Computed values

formula  symmetry  system  functional  remark  result  experimental value
PbGeAs2  I-42d, No. 122  using the CdGeAs2 cell parameters  GGA-PBEsol  -  DOS within ~0.2 eV of E_F 0.469 states/eV per atom  -
TaWTiRu  F-43m, No. 216  -  GGA-PBEsol  -  DOS within ~0.2 eV of E_F 0.548 states/eV per atom; mean Fermi velocity ⟨v_F⟩ 4.693 10⁵ m/s; arithmetic mean of the Voigt and Reuss shear moduli 84.58 GPa; E_Hill 227.9 GPa; elastic stiffness constant C11 388.9 GPa; elastic stiffness constant C12 178.0 GPa  -
Ti3Fe  P63/mmc  -  GGA-PBEsol  -  DOS within ~0.2 eV of E_F 1.342 states/eV per atom  -
PdAuIn4  P4/mmm, No. 123  -  HSE12s+SOC  -  DOS within ~0.2 eV of E_F 0.290 states/eV per atom  -
TiMo2Si2C5  R3m, No. 160  -1% (0001) biaxial strain  GGA-PBEsol  -  DOS within ~0.2 eV of E_F 0.433 states/eV per atom; ΔE vs. the undeformed cell 2.846 meV/atom; direction-averaged in-plane stress σ_ip (positive for tension) -3.786 GPa  -
SrNiSn2Ge  I4mm  -  HSE06  -  DOS within ~0.2 eV of E_F 0.251 states/eV per atom; arithmetic mean of the Voigt and Reuss shear moduli 38.69 GPa; E_Hill 97.97 GPa; elastic stiffness constant C11 120.1 GPa; elastic stiffness constant C12 39.49 GPa; elastic stiffness constant C13 47.51 GPa  -
BaSrTiRuO6  F-43m, No. 216  +1.5% [111] uniaxial strain  MS-PBEl  -  DOS within ~0.2 eV of E_F 0.222 states/eV per atom; spin polarization near E_F -99.86 %; maximum local spin moment 1.388 μ_B  -
Ba2RhPd  R3m, No. 160  +1.5% [1-100] uniaxial strain  r2SCAN+rVV10  -  DOS within ~0.2 eV of E_F 0.568 states/eV per atom; mean Fermi velocity ⟨v_F⟩ 2.964 10⁵ m/s; ΔE vs. the undeformed cell 1.238 meV/atom; uniaxial stress σ (positive in tension) 0.700 GPa  -
Ba5In  P4/mmm, No. 123  +1.2% (100) biaxial strain  TASK  -  DOS within ~0.2 eV of E_F 1.109 states/eV per atom  -
V2Fe  Cmcm, No. 63  using the Ti2Fe cell parameters  r²SCAN  doubtful  DOS within ~0.2 eV of E_F 0.832 states/eV per atom; spin polarization near E_F 35.65 %; maximum local spin moment 2.589 μ_B  -
YNbCN  P-6m2  -  TPSS  -  DOS within ~0.2 eV of E_F 0.422 states/eV per atom  -
Pb2Si3  R-3m  -  LDA  -  DOS within ~0.2 eV of E_F 0.094 states/eV per atom; arithmetic mean of the Voigt and Reuss shear moduli 37.41 GPa; E_Hill 93.05 GPa; elastic stiffness constant C11 115.8 GPa; elastic stiffness constant C12 38.63 GPa; elastic stiffness constant C13 27.37 GPa  -
(100)-oriented YPd3Au4 surface  I4/mmm, No. 139  8.1 Å thick film  HSE12  doubtful  DOS within ~0.2 eV of E_F 0.233 states/eV per atom  -
W3Se4Te2  P-3m1, No. 164  using the Zr3Se4Te2 cell parameters  rev-vdW-DF2  -  DOS within ~0.2 eV of E_F 0.592 states/eV per atom  -
tetrataenite (NiFe)  -  [100]–[001] shear strain: +2.25%  OFR2  -  DOS within ~0.2 eV of E_F 0.589 states/eV per atom; mean Fermi velocity ⟨v_F⟩ 5.005 10⁵ m/s; spin polarization near E_F -43.14 %; maximum local spin moment 2.651 μ_B; ΔE vs. the undeformed cell 2.665 meV/atom; shear stress τ 3.096 GPa  unstrained Fe0.5Ni0.5 (alloy, Fm-3m): ordered moment = 2.54 μB (single crystal, for Fe, 300 K, disordered, neutron scattering)
orthorhombic ruthenium diboride  -  [001]–[100] shear strain: +1.5%  LDA  -  DOS within ~0.2 eV of E_F 0.215 states/eV per atom; ΔE vs. the undeformed cell 0.604 meV/atom; shear stress τ 1.466 GPa  -
gamma-TiCu  P4/nmm, No. 129  [110]–[001] shear strain: +1.5%  LDA  -  DOS within ~0.2 eV of E_F 0.621 states/eV per atom; mean Fermi velocity ⟨v_F⟩ 3.817 10⁵ m/s  -
W2Ru7Co  P3m1, No. 156  [1-100]–[0001] shear strain: +4.5%  HSE06  doubtful: the cells may be in different spin or electronic states, so their differences needn't come from the stated change  DOS within ~0.2 eV of E_F 0.665 states/eV per atom; spin polarization near E_F 1.30 %; maximum local spin moment 1.929 μ_B  -
ScRh2NiB  P4/mmm, No. 123  +3% equibiaxial strain in (110), other strain components zero  r²SCAN  -  DOS within ~0.2 eV of E_F 0.065 states/eV per atom; ΔE vs. the undeformed cell 30.86 meV/atom; direction-averaged in-plane stress σ_ip (positive for tension) 11.83 GPa  -
SrGa2  P6/mmm  +3% uniaxial strain along [1-100]  GGA-PBEsol  -  DOS within ~0.2 eV of E_F 0.476 states/eV per atom; mean Fermi velocity ⟨v_F⟩ 5.212 10⁵ m/s; uniaxial stress σ (positive in tension) 3.151 GPa  -
Nb6Mn7  R-3m  (10-11) surface, 4.1 Å film  BEEF-vdW  -  DOS within ~0.2 eV of E_F 1.262 states/eV per atom  -
Pd4NiAu  P4/mmm, No. 123  -  r²SCAN  -  DOS within ~0.2 eV of E_F 0.763 states/eV per atom; spin polarization near E_F -51.38 %; arithmetic mean of the Voigt and Reuss shear moduli 53.25 GPa; E_Hill 145.4 GPa; elastic stiffness constant C11 254.7 GPa; elastic stiffness constant C12 122.5 GPa  -
MgRh2In  Fm-3m, No. 225  -  GGA-PBEsol  -  DOS within ~0.2 eV of E_F 0.338 states/eV per atom; mean Fermi velocity ⟨v_F⟩ 6.794 10⁵ m/s; directionally averaged bare plasma frequency 5.442 eV; product of resistivity and electron mean free path, averaged over directions 12.54 10⁻¹⁶ Ω m²  -
Nb2MoRu4Ag  P4/mmm, No. 123  -  AM05  -  DOS within ~0.2 eV of E_F 0.814 states/eV per atom  -
HfCoNiSi2  I-4m2, No. 119  -  HSE12  -  DOS within ~0.2 eV of E_F 0.213 states/eV per atom; spin polarization near E_F 12.41 %; maximum local spin moment 1.610 μ_B  -
LaPdZn2Si  I4mm, No. 107  -  optB88-vdW  -  DOS within ~0.2 eV of E_F 0.401 states/eV per atom  -
niobium subcarbide  P-3m1, No. 164  -  GGA-PBEsol  -  DOS within ~0.2 eV of E_F 0.491 states/eV per atom; mean Fermi velocity ⟨v_F⟩ 2.945 10⁵ m/s  -
Ca2IrRhZn4  Amm2, No. 38  -  GGA-PBEsol  -  DOS within ~0.2 eV of E_F 0.401 states/eV per atom  -
RuCo2Ga  Fm-3m  on the lattice of FeCo2Ga  r2SCAN+SOC  -  DOS within ~0.2 eV of E_F 0.349 states/eV per atom; maximum local spin moment 1.615 μ_B; magnitude of the largest atomic orbital magnetic moment 0.048 μ_B  -
ErSeI  Pmmn, No. 59  +1% (001) biaxial strain  rVV10  not the ground state  DOS within ~0.2 eV of E_F 1.708 states/eV per atom; spin polarization near E_F -82.42 %; maximum local spin moment 2.761 μ_B; ΔE vs. the undeformed cell 1.633 meV/atom; direction-averaged in-plane stress σ_ip (positive for tension) 0.656 GPa  -
In3LaAs2  P-3m1, No. 164  using the Li3LaAs2 cell parameters  LDA  -  DOS within ~0.2 eV of E_F 0.546 states/eV per atom  -
CdZn4Te5  R-3m, No. 166  -  HSE06  doubtful  DOS within ~0.2 eV of E_F 0.319 states/eV per atom  -